First-principles data

Within r²SCAN, W₂V₂TaSi₁₀ (C2) is found to have a unit cell volume (90 atoms) of 1192 Å³. Within vdW-DF-cx, CsSnP3 (R-3m) is found to have a unit cell volume (hexagonal axes, Z = 6) of 917.7 Å³.